Computed values

Q: What does PET-OMat-S+D3(BJ) (machine-learned potential) give for Sc4In3N7 (I4/mmm) (I4/mmm ordered phase, 57% dissimilar pairs)?
A: The bulk modulus is 186 GPa.

Task: estimate the r2SCAN+rVV10 result for La3TiBi5 (P63/mcm).
Answer: bulk modulus 60 GPa

Task: estimate the HSE06 result for Ti8Ru3Ag (P4/mmm).
Answer: bulk modulus 157 GPa

Q: What does r2SCAN give for Y2CuIn3 (P3m1)?
A: The bulk modulus is 69 GPa.

Q: What does PBEsol give for W3Cr (Pm-3n)?
A: The bulk modulus is 310 GPa.

Task: estimate the r2SCAN result for Ba3Ir2O9 (R-3c).
Answer: bulk modulus 79 GPa

Task: estimate the r2SCAN result for epsilon-dititanium nitride.
Answer: bulk modulus 215 GPa

Task: estimate the MACE-MPA-0 (machine-learned potential) result for Ga2In2AlN5 (R-3m).
Answer: bulk modulus 196 GPa

Q: What does r2SCAN+rVV10 give for TiGeSb (P4/nmm)?
A: The bulk modulus is 111 GPa.

Q: What does r2SCAN give for calcite LuBO3 (R-3c)?
A: The bulk modulus is 160 GPa.

In experiments on Si (Fd-3m), the bulk modulus is 98 GPa (diamond).
Task: estimate the vdW-DF-cx result for elemental silicon (Si).
Answer: bulk modulus 92 GPa

Q: What does PBEsol give for NaLiTiTeO6 (R3)?
A: The bulk modulus is 54 GPa.